First-principles data

## rhombohedral Mg2InTaO6 (space group R3)
r2SCAN meta-GGA results
largest component of the Pockels tensor: 5.67 pm/V
largest product of the cubed refractive index and the Pockels coefficient: 43.7 pm/V
largest electro-optic n³r normalised to the permittivity along the field: 2.49 pm/V

## trigonal SrVTeO6 (space group P-31c), at 600 K
r2SCAN meta-GGA results
cubic anharmonic force as a percentage of the harmonic force at classical thermal displacements: 21
Γ_4ph as a percentage of Γ_total for heat-carrying phonons: 8
off-diagonal contribution to lattice thermal conductivity in percent: 27

## Ba2NiPd3Sn4 (space group P-4m2)
r2SCAN meta-GGA results
L* value: 80
colour parameter a*: -4
CIELAB b* (+ yellow, − blue): 15
CIELAB chroma: 15

## monoclinic Ba5Zn2(BO3)4F2 (space group C2/c), valence-band holes
HSE06+SOC results
remark: The holes are so heavy that they may hop rather than move in bands, which the calculation assumes
thermopower S with 1e+18 carriers/cm³ at 900 K: 807 μV K⁻¹
thermopower S with 1e+19 carriers/cm³ at 900 K: 609 μV K⁻¹
thermopower S with 1e+20 carriers/cm³ at 900 K: 411 μV K⁻¹
thermopower S with 1e+21 carriers/cm³ at 900 K: 219 μV K⁻¹

## triclinic TbWO4Br (space group P-1)
HSE06 hybrid DFT results
clamped-ion dielectric permittivity ε(∞): 3.48
refr. index: 1.86
optical anisotropy Δn: 0.097
electronic zero-frequency reflectivity R(0): 0.091
optical polarizability: 13.6 Å³ per formula unit

## orthorhombic Ho2YbSe4 (space group Pnma)
HSE06 hybrid DFT results
remark: 4f levels left out
computed direct gap E_g^dir: 1.00 eV

## KOsCl6 (space group C2/c)
r2SCAN+rVV10 results
electron mass 9° off the [101] direction: 4.7 m_0
electron mass 14° off the [10−1] direction: 6.0 m_0

## orthorhombic gallium sesquiselenide
r2SCANh results
net spin moment: 0.00 μB/atom

## rhombohedral MnIn4SnS8 (space group R3m)
r2SCAN meta-GGA results
modulus of elasticity in shear: 23.4 GPa
modulus of elasticity: 62.2 GPa
Poisson's ratio: 0.33
D_calc: 4.58 g/cm³
incompressibility K: 60.0 GPa
universal elastic anisotropy (A_U): 0.53

## monoclinic Lu2ZnO4 (space group C2/m)
r2SCAN shifted to the HSE06 gap results
n (λ = 589 nm, E nearly ⊥ bc): 1.95
refractive index for 589 nm light polarised parallel to the b-axis: 1.96
n (λ = 589 nm, E at 8° to c): 1.99

## LaTaN3 (space group P1)
r2SCAN meta-GGA results
electron effective mass at 4° from the c axis: 0.58 m_0
electron effective mass at 7° from the b axis: 0.96 m_0
electron effective mass at 5° from the normal to the bc plane: 1.9 m_0

## rhombohedral Na2TaNbO6 (space group R3)
G0W0+BSE results
binding energy E_b of the lowest-energy direct exciton: 0.521 eV
index of refraction at 589 nm (excitons included): 2.322

## Zr3NiO (space group Cmcm)
r2SCAN meta-GGA results
bulk modulus K: 162 GPa

## tetragonal Rb5AuO2S (space group P4/mmm)
r2SCAN+SOC results
hole-band spin splitting: 0.00 meV
coefficient α of the SOC-induced valence-band spin splitting: 0.00 eV Å
energy separation of the spin-split conduction bands: 0.00 meV
SOC-induced spin-splitting parameter α (conduction band): 0.00 eV Å

## rhombohedral CsLi2Sb (space group R-3m)
r2SCAN meta-GGA results
hole conductivity effective mass (directional harmonic mean): 0.357 m_0

## rock-salt indium monoarsenide, nitrogen dopant on an arsenic site (N_As), 1 in 16
HSE06 hybrid DFT results
electronic density of states near the Fermi level (within about 0.4 eV): 0.357 states/eV per atom